First-principles data

With r²SCAN, we obtain for wurtzite beryllium telluride in P63mc, No. 186 an electric field gradient V_zz at Be of 0.011 ×10²¹ V/m², a quadrupole asymmetry parameter for beryllium of 0.00, an unsigned quadrupole coupling constant (QCC) of Be of 0.015 MHz, a Be NQR frequency ν_NQR (highest line) of 0.007 MHz, an electric field gradient V_zz at Te of 1.56 ×10²¹ V/m² and a quadrupole asymmetry parameter for tellurium of 0.00.
Calculations on KBeAs in P-6m2 with r2SCAN with spin–orbit coupling yield a valence-band spin splitting of 0.00 meV and a spin splitting of the conduction band of 0.00 meV.
With r²SCAN, we obtain for Sr2Pd6In in C2/m, No. 12 a per-atom electron population of the occupied Pd(4d) states of 9.5, an occupied Pd 4d band center relative to the Fermi level of -2.38 eV, a per-atom electron population of the occupied In(5s) states of 1.3, an occupied In 5s band center relative to the Fermi level of -5.92 eV, a per-atom electron population of the occupied In(5p) states of 2.1 and an occupied In 5p band center relative to the Fermi level of -2.71 eV.
With r2SCAN+rVV10, we obtain for Na4HgBr4 in I4/m, No. 87 a computed E_gap of 4.56 eV.
With r²SCAN, we obtain for La3Au2Al7 in R-3m, No. 166 a density of states at the Fermi energy of 0.44 per eV per atom.
Calculations on C14H8ClNO2 in P212121, No. 19 (3 GPa) with r2SCAN+D4 yield a computed E_gap of 1.86 eV.
Calculations on the tetragonal AlInP2(112) [zincblende (110)]/tetragonal BAsO4(100) heterojunction with r2SCAN+rVV10 with HSE06 band edges yield a valence band lineup (AlInP2 measured from BAsO4) of 4.44 eV and a conduction band lineup (AlInP2 measured from BAsO4) of -0.115 eV.
Calculations on CaZrIrAl in F-43m, No. 216 with WC yield a lowest optical-branch frequency at the BZ center (negative for an imaginary mode) of 136.2 1/cm.
In experiments on Rb2S3 (Cmc21), the density is 2.68 g/cm³. With r2SCAN+rVV10, we obtain for rubidium trisulfide in Cmc21, No. 36 a calculated density of 3.01 g/cm³, an E_hull (compound itself excluded from the hull) of -43 meV per atom and an E_coh per atom of 3.15 eV/atom.
With r²SCAN, we obtain for Sc4Co3 in R-3m a shear modulus of elasticity of 46.9 GPa, a Young's modulus of elasticity of 117 GPa, a transverse contraction ratio of 0.25, a calculated density of 4.93 g/cm³, a bulk modulus of 78.4 GPa and an A_U of 1.2.
With r²SCAN, we obtain for Nb5Mn4Fe in P4/mmm, No. 123 a real permittivity ε′ at 633 nm of 12 and an ε_2 at 633 nm of 44.
Calculations on Zr4Co4Si7 in I4/mmm with r²SCAN yield a minimum Co–Si interatomic distance of 2.36 Å, a Si–Si nearest-neighbor distance of 2.37 Å and a minimum Zr–Si interatomic distance of 2.71 Å.